Simulation summary

## TaTi2HfN4 (I4/mmm, tetragonal)
PBEsol with the coupling to phonons results
electronic specific heat coefficient γ: 16.89 mJ/(mol K²)

## In5Ag6Ca3 (Immm, orthorhombic)
PBEsol with the coupling to phonons results
electronic specific heat coefficient γ: 22.09 mJ/(mol K²)

## Sc3BN (R-3m, rhombohedral)
PBEsol with the coupling to phonons results
electronic specific heat coefficient γ: 10.13 mJ/(mol K²)

## Rh3Ca2Ge (R-3m, rhombohedral)
PBEsol with the coupling to phonons results
electronic specific heat coefficient γ: 9.61 mJ/(mol K²)